Computed values

compound	symmetry	method	remark	result
AgInTeSe	I212121	HSE06 with spin–orbit coupling	-	ratio of a-axis electrical conductivity to relaxation time at 600 K without doping 0.0013 ×10¹⁸ per Ω m s; ratio of a-axis electrical conductivity to relaxation time at 900 K without doping 0.033 ×10¹⁸ per Ω m s; intrinsic σ/τ along b at 600 K 0.0012 ×10¹⁸ per Ω m s; intrinsic σ/τ along b at 900 K 0.030 ×10¹⁸ per Ω m s; conductivity-to-relaxation-time ratio (undoped, c direction, 600 K) 0.0013 ×10¹⁸ per Ω m s; conductivity-to-relaxation-time ratio (undoped, c direction, 900 K) 0.033 ×10¹⁸ per Ω m s
BaCuP	P63/mmc	HSE06 with spin–orbit coupling	-	ratio of a-axis electrical conductivity to relaxation time at 300 K without doping 2.3 ×10¹⁸ per Ω m s; ratio of a-axis electrical conductivity to relaxation time at 600 K without doping 6.2 ×10¹⁸ per Ω m s; ratio of a-axis electrical conductivity to relaxation time at 900 K without doping 11 ×10¹⁸ per Ω m s; conductivity-to-relaxation-time ratio (undoped, c direction, 300 K) 0.99 ×10¹⁸ per Ω m s; conductivity-to-relaxation-time ratio (undoped, c direction, 600 K) 2.5 ×10¹⁸ per Ω m s; conductivity-to-relaxation-time ratio (undoped, c direction, 900 K) 4.3 ×10¹⁸ per Ω m s
AgAsBa	P6_3/mmc, no. 194	r²SCAN with spin–orbit coupling	The undoped crystal's own electrons and holes change the coefficient by 10 μV/K or more up to 10¹⁸ per cm³ at 600 K and up to 10¹⁹ at 900 K, and the second set's often at heavier doping and lower temperature too. Those values hang on the gap, and on giving electrons and holes the same relaxation time. r2SCAN usually makes a gap too narrow. HSE06 gives these bands a gap of 0.65 eV	ratio of a-axis electrical conductivity to relaxation time at 300 K without doping 0.00075 ×10¹⁸ per Ω m s; ratio of a-axis electrical conductivity to relaxation time at 600 K without doping 0.12 ×10¹⁸ per Ω m s; ratio of a-axis electrical conductivity to relaxation time at 900 K without doping 0.96 ×10¹⁸ per Ω m s; conductivity-to-relaxation-time ratio (undoped, c direction, 300 K) 0.00012 ×10¹⁸ per Ω m s; conductivity-to-relaxation-time ratio (undoped, c direction, 600 K) 0.022 ×10¹⁸ per Ω m s; conductivity-to-relaxation-time ratio (undoped, c direction, 900 K) 0.17 ×10¹⁸ per Ω m s
BCu2GaSe4	I-4, no. 82	r²SCAN with spin–orbit coupling	-	electrical conductivity per relaxation time σ/τ of the undoped material at 900 K 0.0026 ×10¹⁸ per Ω m s
DyInMg	P-62m, no. 189	HSE	-	electrical conductivity per relaxation time σ/τ of the undoped material at 300 K 74 ×10¹⁸ per Ω m s; electrical conductivity per relaxation time σ/τ of the undoped material at 600 K 73 ×10¹⁸ per Ω m s; electrical conductivity per relaxation time σ/τ of the undoped material at 900 K 74 ×10¹⁸ per Ω m s
O8Pd3Sr2	R-3m, no. 166	r²SCAN with spin–orbit coupling	The undoped crystal's own electrons and holes change the coefficient by 10 μV/K or more up to 10¹⁸ per cm³ at 600 K and up to 10¹⁹ at 900 K, and the second set's often at heavier doping and lower temperature too. Those values, of which some even have their sign reversed, hang on the gap, and on giving electrons and holes the same relaxation time. r2SCAN usually makes a gap too narrow. HSE06 gives these bands a gap of 2.35 eV	electrical conductivity per relaxation time σ/τ of the undoped material at 600 K 0.0049 ×10¹⁸ per Ω m s; electrical conductivity per relaxation time σ/τ of the undoped material at 900 K 0.10 ×10¹⁸ per Ω m s
As3Be2PSi2	C2, no. 5	r²SCAN with spin–orbit coupling	-	electrical conductivity per relaxation time σ/τ of the undoped material at 600 K 5.1e-05 ×10¹⁸ per Ω m s; electrical conductivity per relaxation time σ/τ of the undoped material at 900 K 0.0053 ×10¹⁸ per Ω m s
MgTe4Y2	C2/m, no. 12	r²SCAN with spin–orbit coupling	The undoped crystal's own electrons and holes change the coefficient by 10 μV/K or more up to 10¹⁸ per cm³ at 900 K, and the second set's often at heavier doping and lower temperature too. Those values hang on the gap, and on giving electrons and holes the same relaxation time. r2SCAN usually makes a gap too narrow. HSE06 gives these bands a gap of 1.25 eV	intrinsic electrical conductivity in the most conductive direction divided by the relaxation time at 600 K 0.00058 ×10¹⁸ per Ω m s; intrinsic electrical conductivity in the most conductive direction divided by the relaxation time at 900 K 0.032 ×10¹⁸ per Ω m s; second-largest principal value of intrinsic σ/τ at 600 K 0.00043 ×10¹⁸ per Ω m s; second-largest principal value of intrinsic σ/τ at 900 K 0.022 ×10¹⁸ per Ω m s; undoped σ/τ along the least conducting axis at 600 K 0.00025 ×10¹⁸ per Ω m s; undoped σ/τ along the least conducting axis at 900 K 0.012 ×10¹⁸ per Ω m s
α-PbO2	Pbcn	r²SCAN with spin–orbit coupling	The undoped crystal's own electrons and holes change the coefficient by 10 μV/K or more up to 10²¹ per cm³ at 300 K, up to 10²¹ at 600 K and up to 10²¹ at 900 K, and the second set's often at heavier doping and lower temperature too. Those values, of which some even have their sign reversed, hang on the overlap, and on giving electrons and holes the same relaxation time. r2SCAN can close a real gap	ratio of a-axis electrical conductivity to relaxation time at 300 K without doping 3.4 ×10¹⁸ per Ω m s; ratio of a-axis electrical conductivity to relaxation time at 600 K without doping 8.5 ×10¹⁸ per Ω m s; ratio of a-axis electrical conductivity to relaxation time at 900 K without doping 14 ×10¹⁸ per Ω m s; intrinsic σ/τ along b at 300 K 3.3 ×10¹⁸ per Ω m s; intrinsic σ/τ along b at 600 K 7.9 ×10¹⁸ per Ω m s; intrinsic σ/τ along b at 900 K 13 ×10¹⁸ per Ω m s
CdO6Pb2U	P2_1/c, no. 14	r²SCAN with spin–orbit coupling	-	intrinsic electrical conductivity in the most conductive direction divided by the relaxation time at 900 K 0.00036 ×10¹⁸ per Ω m s; second-largest principal value of intrinsic σ/τ at 900 K 0.00032 ×10¹⁸ per Ω m s; undoped σ/τ along the least conducting axis at 900 K 0.00022 ×10¹⁸ per Ω m s
Bi3FSr5	I4/mcm, no. 140	r²SCAN with spin–orbit coupling	The undoped crystal's own electrons and holes change the coefficient by 10 μV/K or more up to 10¹⁸ per cm³ at 300 K, up to 10¹⁹ at 600 K and up to 10¹⁹ at 900 K, and the second set's often at heavier doping and lower temperature too. Those values hang on the gap, and on giving electrons and holes the same relaxation time. r2SCAN usually makes a gap too narrow. HSE06 gives these bands a gap of 0.01 eV	ratio of a-axis electrical conductivity to relaxation time at 300 K without doping 0.14 ×10¹⁸ per Ω m s; ratio of a-axis electrical conductivity to relaxation time at 600 K without doping 0.70 ×10¹⁸ per Ω m s; ratio of a-axis electrical conductivity to relaxation time at 900 K without doping 1.9 ×10¹⁸ per Ω m s; conductivity-to-relaxation-time ratio (undoped, c direction, 300 K) 0.062 ×10¹⁸ per Ω m s; conductivity-to-relaxation-time ratio (undoped, c direction, 600 K) 0.38 ×10¹⁸ per Ω m s; conductivity-to-relaxation-time ratio (undoped, c direction, 900 K) 0.90 ×10¹⁸ per Ω m s
DyRh3Si2	P6/mmm, no. 191	r²SCAN with spin–orbit coupling	The undoped crystal's own electrons and holes change the coefficient by 10 μV/K or more up to 10²¹ per cm³ at 300 K, up to 10²¹ at 600 K and up to 10²¹ at 900 K, and the second set's often at heavier doping and lower temperature too. Those values, of which some even have their sign reversed, hang on the overlap, and on giving electrons and holes the same relaxation time	ratio of a-axis electrical conductivity to relaxation time at 300 K without doping 170 ×10¹⁸ per Ω m s; ratio of a-axis electrical conductivity to relaxation time at 600 K without doping 170 ×10¹⁸ per Ω m s; ratio of a-axis electrical conductivity to relaxation time at 900 K without doping 170 ×10¹⁸ per Ω m s; conductivity-to-relaxation-time ratio (undoped, c direction, 300 K) 1300 ×10¹⁸ per Ω m s; conductivity-to-relaxation-time ratio (undoped, c direction, 600 K) 1300 ×10¹⁸ per Ω m s; conductivity-to-relaxation-time ratio (undoped, c direction, 900 K) 1300 ×10¹⁸ per Ω m s
Cu2ZnSiTe3S	Cm	r²SCAN with spin–orbit coupling	The undoped crystal's own electrons and holes change the coefficient by 10 μV/K or more up to 10¹⁸ per cm³ at 600 K and up to 10¹⁹ at 900 K, and the second set's often at heavier doping and lower temperature too. Those values, of which some even have their sign reversed, hang on the gap, and on giving electrons and holes the same relaxation time. r2SCAN usually makes a gap too narrow. HSE06 gives these bands a gap of 1.02 eV	undoped σ/τ along the least conducting axis at 300 K 4.4e-05 ×10¹⁸ per Ω m s; undoped σ/τ along the least conducting axis at 600 K 0.016 ×10¹⁸ per Ω m s; undoped σ/τ along the least conducting axis at 900 K 0.17 ×10¹⁸ per Ω m s
antimony(III) selenide (Sb2Se3)	R-3c, no. 167	HSE06 with spin–orbit coupling	-	electrical conductivity per relaxation time σ/τ of the undoped material at 300 K 0.0095 ×10¹⁸ per Ω m s; electrical conductivity per relaxation time σ/τ of the undoped material at 600 K 0.48 ×10¹⁸ per Ω m s; electrical conductivity per relaxation time σ/τ of the undoped material at 900 K 2.2 ×10¹⁸ per Ω m s
LuIrSi	Pnma	r²SCAN with spin–orbit coupling	The undoped crystal's own electrons and holes change the coefficient by 10 μV/K or more up to 10²¹ per cm³ at 300 K, up to 10²¹ at 600 K and up to 10²¹ at 900 K, and the second set's often at heavier doping and lower temperature too. Those values, of which some even have their sign reversed, hang on the overlap, and on giving electrons and holes the same relaxation time. HSE06 gives these bands no gap	electrical conductivity per relaxation time σ/τ of the undoped material at 300 K 110 ×10¹⁸ per Ω m s; electrical conductivity per relaxation time σ/τ of the undoped material at 600 K 110 ×10¹⁸ per Ω m s; electrical conductivity per relaxation time σ/τ of the undoped material at 900 K 110 ×10¹⁸ per Ω m s
AuCa2N	Cmcm, no. 63	HSE06 with spin–orbit coupling	-	electrical conductivity per relaxation time σ/τ of the undoped material at 600 K 48 ×10¹⁸ per Ω m s; electrical conductivity per relaxation time σ/τ of the undoped material at 900 K 62 ×10¹⁸ per Ω m s
Cu2TeSe3	Cc	r²SCAN with spin–orbit coupling	The undoped crystal's own electrons and holes change the coefficient by 10 μV/K or more up to 10¹⁹ per cm³ at 600 K and up to 10²⁰ at 900 K, and the second set's often at heavier doping and lower temperature too. Those values hang on the gap, and on giving electrons and holes the same relaxation time. r2SCAN usually makes a gap too narrow. HSE06 gives these bands a gap of 0.97 eV	undoped σ/τ along the least conducting axis at 300 K 0.00026 ×10¹⁸ per Ω m s; undoped σ/τ along the least conducting axis at 600 K 0.052 ×10¹⁸ per Ω m s; undoped σ/τ along the least conducting axis at 900 K 0.42 ×10¹⁸ per Ω m s
S8Sn3Te	R-3m, no. 166	HSE06 with spin–orbit coupling	-	electrical conductivity per relaxation time σ/τ of the undoped material at 600 K 0.0011 ×10¹⁸ per Ω m s; electrical conductivity per relaxation time σ/τ of the undoped material at 900 K 0.042 ×10¹⁸ per Ω m s
AlCu2GaTe4	I-42m, no. 121	r²SCAN with spin–orbit coupling	The undoped crystal's own electrons and holes change the coefficient by 10 μV/K or more up to 10¹⁸ per cm³ at 600 K and up to 10¹⁹ at 900 K, and the second set's often at heavier doping and lower temperature too. Those values, of which some even have their sign reversed, hang on the gap, and on giving electrons and holes the same relaxation time. r2SCAN usually makes a gap too narrow. HSE06 gives these bands a gap of 0.88 eV	electrical conductivity per relaxation time σ/τ of the undoped material at 300 K 0.00078 ×10¹⁸ per Ω m s; electrical conductivity per relaxation time σ/τ of the undoped material at 600 K 0.098 ×10¹⁸ per Ω m s; electrical conductivity per relaxation time σ/τ of the undoped material at 900 K 0.65 ×10¹⁸ per Ω m s
C14 Al2Hf	-	r²SCAN with spin–orbit coupling	The undoped crystal's own electrons and holes change the coefficient by 10 μV/K or more up to 10²¹ per cm³ at 300 K, up to 10²¹ at 600 K and up to 10²¹ at 900 K, and the second set's often at heavier doping and lower temperature too. Those values, of which some even have their sign reversed, hang on the overlap, and on giving electrons and holes the same relaxation time. HSE06 gives these bands no gap	electrical conductivity per relaxation time σ/τ of the undoped material at 300 K 74 ×10¹⁸ per Ω m s; electrical conductivity per relaxation time σ/τ of the undoped material at 600 K 93 ×10¹⁸ per Ω m s; electrical conductivity per relaxation time σ/τ of the undoped material at 900 K 110 ×10¹⁸ per Ω m s
Cd4HgS5	R3m, no. 160	HSE06 with spin–orbit coupling	-	ratio of a-axis electrical conductivity to relaxation time at 900 K without doping 0.00047 ×10¹⁸ per Ω m s
copper silver sulfide (AgCuS)	Pnma, no. 62	r²SCAN with spin–orbit coupling	The undoped crystal's own electrons and holes change the coefficient by 10 μV/K or more up to 10¹⁸ per cm³ at 600 K and up to 10¹⁹ at 900 K, and the second set's often at heavier doping and lower temperature too. Those values, of which some even have their sign reversed, hang on the gap, and on giving electrons and holes the same relaxation time. r2SCAN usually makes a gap too narrow	electrical conductivity per relaxation time σ/τ of the undoped material at 300 K 7.9e-06 ×10¹⁸ per Ω m s; electrical conductivity per relaxation time σ/τ of the undoped material at 600 K 0.015 ×10¹⁸ per Ω m s; electrical conductivity per relaxation time σ/τ of the undoped material at 900 K 0.26 ×10¹⁸ per Ω m s
La2BiCuS5	Pnma	r²SCAN with spin–orbit coupling	The undoped crystal's own electrons and holes change the coefficient by 10 μV/K or more up to 10¹⁸ per cm³ at 900 K, and the second set's often at heavier doping and lower temperature too. Those values hang on the gap, and on giving electrons and holes the same relaxation time. r2SCAN usually makes a gap too narrow. HSE06 gives these bands a gap of 1.56 eV	electrical conductivity per relaxation time σ/τ of the undoped material at 600 K 0.00011 ×10¹⁸ per Ω m s; electrical conductivity per relaxation time σ/τ of the undoped material at 900 K 0.0071 ×10¹⁸ per Ω m s
iridarsenite (iridium diarsenide)	P2_1/c, no. 14	r²SCAN with spin–orbit coupling	The undoped crystal's own electrons and holes change the coefficient by 10 μV/K or more up to 10¹⁸ per cm³ at 900 K, and the second set's often at heavier doping and lower temperature too. Those values hang on the gap, and on giving electrons and holes the same relaxation time. r2SCAN usually makes a gap too narrow. HSE06 gives these bands a gap of 1.28 eV	intrinsic electrical conductivity in the most conductive direction divided by the relaxation time at 600 K 0.0020 ×10¹⁸ per Ω m s; intrinsic electrical conductivity in the most conductive direction divided by the relaxation time at 900 K 0.068 ×10¹⁸ per Ω m s; second-largest principal value of intrinsic σ/τ at 600 K 0.0014 ×10¹⁸ per Ω m s; second-largest principal value of intrinsic σ/τ at 900 K 0.052 ×10¹⁸ per Ω m s; undoped σ/τ along the least conducting axis at 600 K 0.0012 ×10¹⁸ per Ω m s; undoped σ/τ along the least conducting axis at 900 K 0.046 ×10¹⁸ per Ω m s
D024 TiPt3	P63/mmc	r²SCAN with spin–orbit coupling	The undoped crystal's own electrons and holes change the coefficient by 10 μV/K or more up to 10²¹ per cm³ at 300 K, up to 10²¹ at 600 K and up to 10²¹ at 900 K, and the second set's often at heavier doping and lower temperature too. Those values, of which some even have their sign reversed, hang on the overlap, and on giving electrons and holes the same relaxation time. HSE06 gives these bands no gap	electrical conductivity per relaxation time σ/τ of the undoped material at 300 K 30 ×10¹⁸ per Ω m s; electrical conductivity per relaxation time σ/τ of the undoped material at 600 K 40 ×10¹⁸ per Ω m s; electrical conductivity per relaxation time σ/τ of the undoped material at 900 K 53 ×10¹⁸ per Ω m s
O11Sn4Sr4	P1, no. 1	r²SCAN with spin–orbit coupling	-	intrinsic electrical conductivity in the most conductive direction divided by the relaxation time at 900 K 0.0016 ×10¹⁸ per Ω m s; second-largest principal value of intrinsic σ/τ at 900 K 0.0013 ×10¹⁸ per Ω m s; undoped σ/τ along the least conducting axis at 900 K 0.00012 ×10¹⁸ per Ω m s
Cu2GeO3	Imm2, no. 44	HSE06 with spin–orbit coupling	-	ratio of a-axis electrical conductivity to relaxation time at 900 K without doping 0.0044 ×10¹⁸ per Ω m s; intrinsic σ/τ along b at 900 K 0.0035 ×10¹⁸ per Ω m s; conductivity-to-relaxation-time ratio (undoped, c direction, 900 K) 0.0031 ×10¹⁸ per Ω m s
MoSe2Te4W2	P3m1, no. 156	r²SCAN with spin–orbit coupling	The undoped crystal's own electrons and holes change the coefficient by 10 μV/K or more up to 10¹⁸ per cm³ at 300 K, up to 10¹⁹ at 600 K and up to 10²⁰ at 900 K, and the second set's often at heavier doping and lower temperature too. Those values, of which some even have their sign reversed, hang on the gap, and on giving electrons and holes the same relaxation time. r2SCAN usually makes a gap too narrow. HSE06 gives these bands a gap of 0.38 eV	electrical conductivity per relaxation time σ/τ of the undoped material at 300 K 0.033 ×10¹⁸ per Ω m s; electrical conductivity per relaxation time σ/τ of the undoped material at 600 K 0.52 ×10¹⁸ per Ω m s; electrical conductivity per relaxation time σ/τ of the undoped material at 900 K 1.5 ×10¹⁸ per Ω m s
AgAuTe	C2/m, no. 12	HSE06 with spin–orbit coupling	-	undoped σ/τ along the least conducting axis at 300 K 65 ×10¹⁸ per Ω m s; undoped σ/τ along the least conducting axis at 600 K 66 ×10¹⁸ per Ω m s; undoped σ/τ along the least conducting axis at 900 K 68 ×10¹⁸ per Ω m s
MoS4W	P-6m2, no. 187	r²SCAN with spin–orbit coupling	The undoped crystal's own electrons and holes change the coefficient by 10 μV/K or more up to 10¹⁸ per cm³ at 900 K, and the second set's often at heavier doping and lower temperature too. Those values hang on the gap, and on giving electrons and holes the same relaxation time. r2SCAN usually makes a gap too narrow. HSE06 gives these bands a gap of 1.34 eV	ratio of a-axis electrical conductivity to relaxation time at 600 K without doping 0.00073 ×10¹⁸ per Ω m s; ratio of a-axis electrical conductivity to relaxation time at 900 K without doping 0.030 ×10¹⁸ per Ω m s; conductivity-to-relaxation-time ratio (undoped, c direction, 600 K) 0.00033 ×10¹⁸ per Ω m s; conductivity-to-relaxation-time ratio (undoped, c direction, 900 K) 0.014 ×10¹⁸ per Ω m s
GaInSe4Zn	I-4, no. 82	r²SCAN with spin–orbit coupling	-	electrical conductivity per relaxation time σ/τ of the undoped material at 900 K 0.00021 ×10¹⁸ per Ω m s
TbIrSi3	I4mm	r²SCAN with spin–orbit coupling	The undoped crystal's own electrons and holes change the coefficient by 10 μV/K or more up to 10²¹ per cm³ at 300 K, up to 10²¹ at 600 K and up to 10²¹ at 900 K, and the second set's often at heavier doping and lower temperature too. Those values hang on the overlap, and on giving electrons and holes the same relaxation time. In the DFT code and without spin-orbit coupling, HSE06 gives these bands no gap	electrical conductivity per relaxation time σ/τ of the undoped material at 300 K 340 ×10¹⁸ per Ω m s; electrical conductivity per relaxation time σ/τ of the undoped material at 600 K 340 ×10¹⁸ per Ω m s; electrical conductivity per relaxation time σ/τ of the undoped material at 900 K 340 ×10¹⁸ per Ω m s